| crystal | space group | theory | D(E) averaged from about 0.4 eV below to about 0.4 eV above E_F [states/eV per atom] |
|---|---|---|---|
| AuPdCa | C2/m | r²SCAN+SOC | 0.339 |